| Compound | Space group | Theory | Result |
|---|---|---|---|
| NbV5In2 | P-4m2 | DFT (r2SCAN) | conventional cell volume 132.4 Å³; number of formula units Z 1 |
| NbIrPb | F-43m | MACE-MPA-0 (machine-learned potential) | conventional cell volume 256.1 Å³; number of atoms in the cell 12 |
| Ag-Al compound Ag$_{4}$Al$_{3}$ | R3m | EAM (force field) | conventional cell volume (hexagonal axes, 21 atoms) 351.9 Å³ |
| indium gallium oxide (InGaO$_{3}$) | P6$_{3}$/mmc | PBE+D3(BJ) | conventional cell volume 119.5 Å³; number of formula units Z 2; volume per atom 11.96 Å³ |
| lanthanum palladium oxide (La$_{3}$Pd$_{2}$O$_{7}$) | I4/mmm | DFT-PBEsol | conventional cell volume 323.3 Å³; number of formula units Z 2 |
| thallium aluminum fluoride (Tl$_{2}$AlF$_{5}$) | P4/mmm | DFT (r2SCAN) | conventional cell volume (Z = 1) 145.4 Å³ |
| SnSi3S8 | C2 | PET-OMat-S (machine-learned potential) | conventional cell volume 601.4 Å³; number of formula units Z 2 |
| antifluorite Li$_{2}$Se | - | DFT (LDA) | conventional cell volume 203.0 Å³; number of formula units Z 4; volume per atom 16.92 Å³ |
| ScZrFeCo | P4mm | r2SCAN+rVV10 | conventional cell volume (4 atoms) 60.98 Å³ |
| beryllium hafnium oxide (Be$_{4}$HfO$_{6}$) | I$\bar{4}$2m | DFT (r2SCAN) | conventional cell volume 174.9 Å³; number of formula units Z 2 |
| tantalum niobium carbide (Ta$_{5}$NbC$_{6}$) | P$\bar{6}$2m | DFT-PBEsol | conventional cell volume (12 atoms) 142.7 Å³ |
| PdCoSn2 | Pnnm | MACE-MPA-0 (machine-learned potential) | conventional cell volume 152.0 Å³; number of formula units Z 2 |
| 2H-GaP | - | DFT-PBEsol | conventional cell volume (Z = 2) 80.25 Å³ |
| Bi4S | R-3m | DFT (r2SCAN) | conventional cell volume (hexagonal axes) 451.1 Å³; number of formula units Z 3 |
| Y-Cu-Al compound Y$_{6}$CuAl$_{2}$ | P4$_{2}$/mnm | DFT (r2SCAN) | conventional cell volume 473.2 Å³; number of atoms in the cell 18 |
| Ca1 Sb2 Te4 | R$\bar{3}$m | r2SCAN+rVV10 | conventional cell volume (hexagonal axes, 21 atoms) 694.0 Å³ |